DFT results

At the DFT-r2SCAN level, VW4Mo in P-3m1 shows a volume-specific absorption cross-section σ$_{abs}$/V of a small sphere in H₂O (400–700 nm) of 11 μm²/μm³ and a volume-specific absorption cross-section σ$_{abs}$/V of a small sphere in H₂O (700–1350 nm) of 4.2 μm²/μm³.

According to DFT-r2SCAN, SrZnIn3 in Cmcm has a volume-specific absorption cross-section σ$_{abs}$/V of a small sphere in H₂O (400–700 nm) of 11 μm²/μm³ and a volume-specific absorption cross-section σ$_{abs}$/V of a small sphere in H₂O (700–1350 nm) of 4.5 μm²/μm³.

At the DFT-r2SCAN level, SrCa4La in P4/mmm shows a volume-specific absorption cross-section σ$_{abs}$/V of a small sphere in H₂O (400–700 nm) of 60 μm²/μm³ and a volume-specific absorption cross-section σ$_{abs}$/V of a small sphere in H₂O (700–1350 nm) of 6.7 μm²/μm³.

At the DFT-r2SCAN level, LiRh in P-6m2 shows a volume-specific absorption cross-section σ$_{abs}$/V of a small sphere in H₂O (400–700 nm) of 9.7 μm²/μm³ and a volume-specific absorption cross-section σ$_{abs}$/V of a small sphere in H₂O (700–1350 nm) of 1.9 μm²/μm³.

At the DFT-r2SCAN level, Ca$_3$Ni$_2$In$_5$ in P4/mbm shows a volume-specific absorption cross-section σ$_{abs}$/V of a small sphere in H₂O (400–700 nm) of 19 μm²/μm³ and a volume-specific absorption cross-section σ$_{abs}$/V of a small sphere in H₂O (700–1350 nm) of 5.1 μm²/μm³.

According to DFT-r2SCAN, MnRuSi$_2$ in P4/mmm has a volume-specific absorption cross-section σ$_{abs}$/V of a small sphere in H₂O (400–700 nm) of 11 μm²/μm³ and a volume-specific absorption cross-section σ$_{abs}$/V of a small sphere in H₂O (700–1350 nm) of 11 μm²/μm³.

According to DFT-r2SCAN, Nb$_{14}$MoPd in P4/mmm has a volume-specific absorption cross-section σ$_{abs}$/V of a small sphere in H₂O (400–700 nm) of 12 μm²/μm³ and a volume-specific absorption cross-section σ$_{abs}$/V of a small sphere in H₂O (700–1350 nm) of 3.1 μm²/μm³.

At the DFT-r2SCAN level, La$_3$ScZn$_4$ in P4/mmm shows a volume-specific absorption cross-section σ$_{abs}$/V of a small sphere in H₂O (400–700 nm) of 19 μm²/μm³ and a volume-specific absorption cross-section σ$_{abs}$/V of a small sphere in H₂O (700–1350 nm) of 4.6 μm²/μm³.

At the DFT-r2SCAN level, MgAu$_2$Al in P4/mmm shows a volume-specific absorption cross-section σ$_{abs}$/V of a small sphere in H₂O (400–700 nm) of 8.0 μm²/μm³ and a volume-specific absorption cross-section σ$_{abs}$/V of a small sphere in H₂O (700–1350 nm) of 2.2 μm²/μm³.

At the DFT-r2SCAN level, TiNiP in P$\bar{6}$2m shows a volume-specific absorption cross-section σ$_{abs}$/V of a small sphere in H₂O (400–700 nm) of 11 μm²/μm³ and a volume-specific absorption cross-section σ$_{abs}$/V of a small sphere in H₂O (700–1350 nm) of 5.2 μm²/μm³.

According to DFT-r2SCAN, SmTiGe in P4/nmm has a volume-specific absorption cross-section σ$_{abs}$/V of a small sphere in H₂O (400–700 nm) of 14 μm²/μm³ and a volume-specific absorption cross-section σ$_{abs}$/V of a small sphere in H₂O (700–1350 nm) of 5.8 μm²/μm³.

According to DFT-r2SCAN, Cu2AuZn5 in Fmmm has a volume-specific absorption cross-section σ$_{abs}$/V of a small sphere in H₂O (400–700 nm) of 15 μm²/μm³ and a volume-specific absorption cross-section σ$_{abs}$/V of a small sphere in H₂O (700–1350 nm) of 2.6 μm²/μm³.

At the DFT-r2SCAN level, CuZn2 in C2/m shows a volume-specific absorption cross-section σ$_{abs}$/V of a small sphere in H₂O (400–700 nm) of 16 μm²/μm³ and a volume-specific absorption cross-section σ$_{abs}$/V of a small sphere in H₂O (700–1350 nm) of 1.5 μm²/μm³.

At the DFT-r2SCAN level, SrPd$_2$Ge in Pmmn shows a volume-specific absorption cross-section σ$_{abs}$/V of a small sphere in H₂O (400–700 nm) of 29 μm²/μm³ and a volume-specific absorption cross-section σ$_{abs}$/V of a small sphere in H₂O (700–1350 nm) of 4.4 μm²/μm³.

According to DFT-r2SCAN, Au$_8$Zn$_2$Al$_3$ in Cmmm has a volume-specific absorption cross-section σ$_{abs}$/V of a small sphere in H₂O (400–700 nm) of 15 μm²/μm³ and a volume-specific absorption cross-section σ$_{abs}$/V of a small sphere in H₂O (700–1350 nm) of 1.8 μm²/μm³.

According to DFT-r2SCAN, VCoNiRh in Pmmm has a volume-specific absorption cross-section σ$_{abs}$/V of a small sphere in H₂O (400–700 nm) of 7.1 μm²/μm³ and a volume-specific absorption cross-section σ$_{abs}$/V of a small sphere in H₂O (700–1350 nm) of 2.1 μm²/μm³.

According to r2SCAN+rVV10, HfBi in Pmmn has a volume-specific absorption cross-section σ$_{abs}$/V of a small sphere in H₂O (400–700 nm) of 12 μm²/μm³ and a volume-specific absorption cross-section σ$_{abs}$/V of a small sphere in H₂O (700–1350 nm) of 5.2 μm²/μm³.

According to DFT-r2SCAN, HfTi in Cmcm has a volume-specific absorption cross-section σ$_{abs}$/V of a small sphere in H₂O (400–700 nm) of 14 μm²/μm³ and a volume-specific absorption cross-section σ$_{abs}$/V of a small sphere in H₂O (700–1350 nm) of 3.7 μm²/μm³.

According to DFT-r2SCAN, BaSr$_2$CaAg in P4/mmm has a volume-specific absorption cross-section σ$_{abs}$/V of a small sphere in H₂O (400–700 nm) of 55 μm²/μm³ and a volume-specific absorption cross-section σ$_{abs}$/V of a small sphere in H₂O (700–1350 nm) of 9.1 μm²/μm³.

According to DFT-r2SCAN, TiMo$_2$Sn in Ama2 has a volume-specific absorption cross-section σ$_{abs}$/V of a small sphere in H₂O (400–700 nm) of 9.4 μm²/μm³ and a volume-specific absorption cross-section σ$_{abs}$/V of a small sphere in H₂O (700–1350 nm) of 3.5 μm²/μm³.

At the DFT-r2SCAN level, Y5Rh2Sb in I4/mcm shows a volume-specific absorption cross-section σ$_{abs}$/V of a small sphere in H₂O (400–700 nm) of 17 μm²/μm³ and a volume-specific absorption cross-section σ$_{abs}$/V of a small sphere in H₂O (700–1350 nm) of 6.5 μm²/μm³.

At the DFT-r2SCAN level, Ca2Ni5Zn5 in Pmmm shows a volume-specific absorption cross-section σ$_{abs}$/V of a small sphere in H₂O (400–700 nm) of 22 μm²/μm³ and a volume-specific absorption cross-section σ$_{abs}$/V of a small sphere in H₂O (700–1350 nm) of 4.5 μm²/μm³.

According to DFT-r2SCAN, Ba$_2$SrMg$_2$In$_2$ in R$\bar{3}$m has a volume-specific absorption cross-section σ$_{abs}$/V of a small sphere in H₂O (400–700 nm) of 20 μm²/μm³ and a volume-specific absorption cross-section σ$_{abs}$/V of a small sphere in H₂O (700–1350 nm) of 4.8 μm²/μm³.

According to DFT-r2SCAN, Sc3Cu2 in P4/mbm has a volume-specific absorption cross-section σ$_{abs}$/V of a small sphere in H₂O (400–700 nm) of 28 μm²/μm³ and a volume-specific absorption cross-section σ$_{abs}$/V of a small sphere in H₂O (700–1350 nm) of 5.1 μm²/μm³.

According to DFT-r2SCAN, Rh2Ir3S8 in C2/m has a volume-specific absorption cross-section σ$_{abs}$/V of a small sphere in H₂O (400–700 nm) of 11 μm²/μm³ and a volume-specific absorption cross-section σ$_{abs}$/V of a small sphere in H₂O (700–1350 nm) of 4.5 μm²/μm³.

According to DFT-r2SCAN, TaW in Cm has a volume-specific absorption cross-section σ$_{abs}$/V of a small sphere in H₂O (400–700 nm) of 12 μm²/μm³ and a volume-specific absorption cross-section σ$_{abs}$/V of a small sphere in H₂O (700–1350 nm) of 5.1 μm²/μm³.

At the DFT-r2SCAN level, Ru6GaAl5 in Immm shows a volume-specific absorption cross-section σ$_{abs}$/V of a small sphere in H₂O (400–700 nm) of 27 μm²/μm³ and a volume-specific absorption cross-section σ$_{abs}$/V of a small sphere in H₂O (700–1350 nm) of 2.2 μm²/μm³.

According to DFT-r2SCAN, Ca$_6$AgIn in I4/mmm has a volume-specific absorption cross-section σ$_{abs}$/V of a small sphere in H₂O (400–700 nm) of 58 μm²/μm³ and a volume-specific absorption cross-section σ$_{abs}$/V of a small sphere in H₂O (700–1350 nm) of 4.6 μm²/μm³.

According to DFT-r2SCAN, ScTiB$_3$ in Cmcm has a volume-specific absorption cross-section σ$_{abs}$/V of a small sphere in H₂O (400–700 nm) of 14 μm²/μm³ and a volume-specific absorption cross-section σ$_{abs}$/V of a small sphere in H₂O (700–1350 nm) of 8.6 μm²/μm³.

According to DFT-r2SCAN, LaMgPd$_4$Zn$_2$ in R$\bar{3}$m has a volume-specific absorption cross-section σ$_{abs}$/V of a small sphere in H₂O (400–700 nm) of 25 μm²/μm³ and a volume-specific absorption cross-section σ$_{abs}$/V of a small sphere in H₂O (700–1350 nm) of 4.1 μm²/μm³.

At the DFT-r2SCAN level, Ni$_2$AuSi$_4$ in R$\bar{3}$m shows a volume-specific absorption cross-section σ$_{abs}$/V of a small sphere in H₂O (400–700 nm) of 11 μm²/μm³ and a volume-specific absorption cross-section σ$_{abs}$/V of a small sphere in H₂O (700–1350 nm) of 6.2 μm²/μm³.

At the DFT-r2SCAN level, YbPdAl in Pnma shows a volume-specific absorption cross-section σ$_{abs}$/V of a small sphere in H₂O (400–700 nm) of 21 μm²/μm³ and a volume-specific absorption cross-section σ$_{abs}$/V of a small sphere in H₂O (700–1350 nm) of 4.9 μm²/μm³.